Calculated properties

According to r²SCAN, Hf<sub>3</sub>Pd<sub>2</sub>Cu (P4/mmm, tetragonal) has a ρλ along the worst axis of 14.2 ×10⁻¹⁶ Ω m².

According to r²SCAN, CaIn<sub>2</sub>Ga (I4/mmm, tetragonal) has a ρλ along the worst axis of 14.8 ×10⁻¹⁶ Ω m².

At the r²SCAN level, Zr<sub>3</sub>Se (P4<sub>2</sub>/n, tetragonal) shows a ρλ along the worst axis of 42.7 ×10⁻¹⁶ Ω m².

At the r²SCAN level, Ti<sub>5</sub>Mo<sub>2</sub>Rh (Pbam, orthorhombic) shows a ρλ along the worst axis of 21.1 ×10⁻¹⁶ Ω m² and a spin polarization P of the electric current of 14 %.

According to r²SCAN, HfPt<sub>2</sub>Ag (I4/mmm, tetragonal) has a ρλ along the worst axis of 20.5 ×10⁻¹⁶ Ω m².

According to r²SCAN, Co<sub>2</sub>NiRh (I4/mmm, tetragonal) has a ρλ along the worst axis of 9.49 ×10⁻¹⁶ Ω m² and a spin polarization P of the electric current of 45 %.

According to r²SCAN, MnFe (Imma, orthorhombic) has a ρλ along the worst axis of 36.6 ×10⁻¹⁶ Ω m².

At the r²SCAN level, CeMgSn (Pnma, orthorhombic) shows a ρλ along the worst axis of 98.0 ×10⁻¹⁶ Ω m² and a spin polarization P of the electric current of 28 %.

At the r²SCAN level, Sr2Pd3AlGe4 (P-4m2) shows a ρλ along the worst axis of 28.2 ×10⁻¹⁶ Ω m².

According to r²SCAN+U, Ba<sub>2</sub>EuNpO<sub>6</sub> (P-1, triclinic) has a ρλ along the worst axis of 624 ×10⁻¹⁶ Ω m² and a spin polarization P of the electric current of 34 %.

At the r²SCAN level, MgAg<sub>2</sub>Ga (P4/mmm, tetragonal) shows a ρλ along the worst axis of 13.7 ×10⁻¹⁶ Ω m².

At the r²SCAN level, Sc<sub>3</sub>MnFe<sub>8</sub> (R3m, rhombohedral) shows a ρλ along the worst axis of 15.5 ×10⁻¹⁶ Ω m² and a spin polarization P of the electric current of 32 %.